[r2SCAN, intrinsic part, bands filled at 300 K] ZnAuNa2 in C2/m, monoclinic: r²SCAN intrinsic SHC for a spin current polarized along its flow direction = 106 ħ/e S/cm, spin Hall conductivity (r2SCAN) = 50 ħ/e S/cm